Task: estimate the DFT-r2SCAN result for cubic Sr3Co4Sn4 (I-43m).
Answer: unit cell volume 509.5 Å³ and number of atoms in the cell 22

Task: estimate the r2SCAN+D3(BJ) result for triclinic Al2Ti4O11 (P-1).
Answer: conventional cell volume 227.1 Å³, number of formula units Z 1 and volume per atom 13.36 Å³